DFT results

[r²SCAN+rVV10] Ba₂GaSbO (No. 11): phonon entropy S_ph(50 K) = 33.5 J/(mol K), phonon entropy S_ph(100 K) = 85.0 J/(mol K), phonon entropy S_ph(200 K) = 155.0 J/(mol K), phonon entropy S_ph(298 K) = 200.5 J/(mol K), phonon entropy S_ph(600 K) = 285.0 J/(mol K), phonon entropy S_ph(1000 K) = 348.0 J/(mol K)
[r²SCAN] Gd₄Ru₆O₁₉ (No. 197): phonon entropy S_ph(50 K) = 49 J/(mol K), phonon entropy S_ph(100 K) = 154 J/(mol K), phonon entropy S_ph(200 K) = 380 J/(mol K), phonon entropy S_ph(298 K) = 577 J/(mol K), phonon entropy S_ph(600 K) = 1012 J/(mol K), phonon entropy S_ph(1000 K) = 1363 J/(mol K)
[r²SCAN] KPuO₂(CO₃) (No. 194): phonon entropy S_ph(50 K) = 20.8 J/(mol K), phonon entropy S_ph(100 K) = 60.8 J/(mol K), phonon entropy S_ph(200 K) = 130.4 J/(mol K), phonon entropy S_ph(298 K) = 182.4 J/(mol K), phonon entropy S_ph(600 K) = 292.0 J/(mol K), phonon entropy S_ph(1000 K) = 384.8 J/(mol K)
[r²SCAN] ScZr₃Sb₂ (No. 107): phonon entropy S_ph(50 K) = 21.6 J/(mol K), phonon entropy S_ph(100 K) = 72.6 J/(mol K), phonon entropy S_ph(200 K) = 156.0 J/(mol K), phonon entropy S_ph(298 K) = 211.8 J/(mol K), phonon entropy S_ph(600 K) = 313.2 J/(mol K), phonon entropy S_ph(1000 K) = 389.4 J/(mol K)
[r²SCAN+rVV10] MgGa₂SnAs₄ (No. 121): phonon entropy S_ph(50 K) = 33.6 J/(mol K), phonon entropy S_ph(100 K) = 93.6 J/(mol K), phonon entropy S_ph(200 K) = 196.0 J/(mol K), phonon entropy S_ph(298 K) = 268.0 J/(mol K), phonon entropy S_ph(600 K) = 401.6 J/(mol K), phonon entropy S_ph(1000 K) = 502.4 J/(mol K)
[r²SCAN] La3PdO6 (R-3): phonon entropy S_ph(50 K) = 17 J/(mol K), phonon entropy S_ph(100 K) = 64 J/(mol K), phonon entropy S_ph(200 K) = 162 J/(mol K), phonon entropy S_ph(298 K) = 241 J/(mol K), phonon entropy S_ph(600 K) = 400 J/(mol K), phonon entropy S_ph(1000 K) = 524 J/(mol K)
[r²SCAN+rVV10] C₁₄H₂₄Cl₁₂MnN₈Nb₆ (No. 225): phonon entropy S_ph(50 K) = 110 J/(mol K), phonon entropy S_ph(100 K) = 325 J/(mol K), phonon entropy S_ph(200 K) = 754 J/(mol K), phonon entropy S_ph(298 K) = 1086 J/(mol K), phonon entropy S_ph(600 K) = 1807 J/(mol K), phonon entropy S_ph(1000 K) = 2438 J/(mol K)
[r²SCAN] pyrochlore praseodymium ruthenate (Pr2Ru2O7): phonon entropy S_ph(50 K) = 18 J/(mol K), phonon entropy S_ph(100 K) = 57 J/(mol K), phonon entropy S_ph(200 K) = 147 J/(mol K), phonon entropy S_ph(298 K) = 226 J/(mol K), phonon entropy S_ph(600 K) = 394 J/(mol K), phonon entropy S_ph(1000 K) = 529 J/(mol K)
[r²SCAN] LiCa₃SbO₆ (No. 167): phonon entropy S_ph(50 K) = 13 J/(mol K), phonon entropy S_ph(100 K) = 55 J/(mol K), phonon entropy S_ph(200 K) = 152 J/(mol K), phonon entropy S_ph(298 K) = 231 J/(mol K), phonon entropy S_ph(600 K) = 400 J/(mol K), phonon entropy S_ph(1000 K) = 535 J/(mol K)
[r²SCAN] Ag2AlBO4 (I-4): phonon entropy S_ph(50 K) = 21.6 J/(mol K), phonon entropy S_ph(100 K) = 57.6 J/(mol K), phonon entropy S_ph(200 K) = 118.4 J/(mol K), phonon entropy S_ph(298 K) = 168.0 J/(mol K), phonon entropy S_ph(600 K) = 280.0 J/(mol K), phonon entropy S_ph(1000 K) = 374.4 J/(mol K)
[r²SCAN] Zr4SiN2 (Cmcm): phonon entropy S_ph(50 K) = 7.7 J/(mol K), phonon entropy S_ph(100 K) = 37.8 J/(mol K), phonon entropy S_ph(200 K) = 105.0 J/(mol K), phonon entropy S_ph(298 K) = 159.6 J/(mol K), phonon entropy S_ph(600 K) = 270.9 J/(mol K), phonon entropy S_ph(1000 K) = 357.7 J/(mol K)
[r²SCAN] ZnBe₃Te₄ (No. 215): phonon entropy S_ph(50 K) = 30.4 J/(mol K), phonon entropy S_ph(100 K) = 85.6 J/(mol K), phonon entropy S_ph(200 K) = 174.4 J/(mol K), phonon entropy S_ph(298 K) = 240.0 J/(mol K), phonon entropy S_ph(600 K) = 368.8 J/(mol K), phonon entropy S_ph(1000 K) = 468.8 J/(mol K)
[r²SCAN+U] iron(III) fluoride (FeF₃) (No. 227): phonon entropy S_ph(50 K) = 6.8 J/(mol K), phonon entropy S_ph(100 K) = 24.0 J/(mol K), phonon entropy S_ph(200 K) = 61.2 J/(mol K), phonon entropy S_ph(298 K) = 91.6 J/(mol K), phonon entropy S_ph(600 K) = 154.4 J/(mol K), phonon entropy S_ph(1000 K) = 203.6 J/(mol K) [measured: FeF3 (R-3c): standard entropy 98.32 J/(mol K) (298 K)]
[r²SCAN] Ba₃ZrSn₂O₉ (No. 164): phonon entropy S_ph(50 K) = 26 J/(mol K), phonon entropy S_ph(100 K) = 99 J/(mol K), phonon entropy S_ph(200 K) = 244 J/(mol K), phonon entropy S_ph(298 K) = 358 J/(mol K), phonon entropy S_ph(600 K) = 592 J/(mol K), phonon entropy S_ph(1000 K) = 777 J/(mol K)
[r²SCAN+rVV10] Ba₂MgAsP (No. 36): phonon entropy S_ph(50 K) = 26.5 J/(mol K), phonon entropy S_ph(100 K) = 72.5 J/(mol K), phonon entropy S_ph(200 K) = 142.5 J/(mol K), phonon entropy S_ph(298 K) = 189.0 J/(mol K), phonon entropy S_ph(600 K) = 274.0 J/(mol K), phonon entropy S_ph(1000 K) = 337.0 J/(mol K)
[r²SCAN+U] CaNi3(CO3)4 (R32): phonon entropy S_ph(50 K) = 16 J/(mol K), phonon entropy S_ph(100 K) = 72 J/(mol K), phonon entropy S_ph(200 K) = 202 J/(mol K), phonon entropy S_ph(298 K) = 312 J/(mol K), phonon entropy S_ph(600 K) = 564 J/(mol K), phonon entropy S_ph(1000 K) = 788 J/(mol K)